PaGeO4Br [C2/m, no. 12] / r²SCAN / protactinium 6d occupation number per atom: 1.6 / centroid of the occupied Pa 6d PDOS (E_VBM = 0): -4.16 eV / protactinium 5f occupation number per atom: 1.4 / centroid of the occupied Pa 5f PDOS (E_VBM = 0): -2.92 eV / germanium 4s occupation number per atom: 0.5 / centroid of the occupied Ge 4s PDOS (E_VBM = 0): -7.93 eV
LaMgBi2 [P4/mmm] / r²SCAN+rVV10 / La 5d projected DOS at the Fermi level (states/eV per La atom): 0.64 / La 4f projected DOS at the Fermi level (states/eV per La atom): 0.15 / Bi 6s projected DOS at the Fermi level (states/eV per Bi atom): 0.019 / Bi 6p projected DOS at the Fermi level (states/eV per Bi atom): 0.47
La4In3Ga [R-3m] / PBEsol / frequency of the lowest Γ-point optical mode (negative values denote imaginary frequencies): 52.37 cm^-1
MnPa4O10 [I4/m] / r²SCAN+U / mass density: 9.69 g/cm^3 / energy relative to the most stable decomposition products: -20 meV per atom / DOS at the Fermi level: 0.39 per eV per atom
Pt15CuZn4 [P4/mmm, no. 123] / r²SCAN / product of resistivity and electron mean free path along the least favourable axis: 9.28 ×10⁻¹⁶ Ω m²
Sr2V2O7 [P-1, no. 2], (001) face, O-terminated, with O and SrO beneath / r²SCAN / Δz of surface O (positive away from the slab center): -0.04 Å
CaPdAu [Imma] / r²SCAN / imaginary part of the dielectric constant due to interband transitions at 0.5 eV: 36 / imaginary part of the dielectric constant due to interband transitions at 0.75 eV: 62 / imaginary part of the dielectric constant due to interband transitions at 1 eV: 37 / imaginary part of the dielectric constant due to interband transitions at 1.25 eV: 34 / imaginary part of the dielectric constant due to interband transitions at 1.5 eV: 27 / imaginary part of the dielectric constant due to interband transitions at 2 eV: 15
Ga7Sn [I4/mmm, no. 139] / r²SCAN / gallium 4s occupation number per atom: 1.3 / Ga 4s-band center vs. E_F (occupied states): -5.14 eV / gallium 4p occupation number per atom: 1.8 / Ga 4p-band center vs. E_F (occupied states): -4.38 eV / tin 5s occupation number per atom: 1.4 / Sn 5s-band center vs. E_F (occupied states): -6.59 eV
BaCr2SnS5 [C2/m, no. 12] / r²SCAN / atomic volume: 24.2 Å3/atom
Pnma Pt2Ge3(100) on F-43m DyNiSb(110) / r²SCAN+rVV10 / shortest distance across the interface: 2.38 Å / potential step due to the interface dipole: 1.02 eV
Au4GaBi2Sb [P2/m, no. 10] / r²SCAN / total DOS at the Fermi energy calculated with SOC: 0.42 per eV per atom
La2Ni3IrSn4 [C222, no. 21], Al substitutional on Sn (Al_Sn) (site 2 of 3), 1 out of 12 / HSE06 / electronic density of states near the Fermi level (within about 0.4 eV): 0.496 states/eV per atom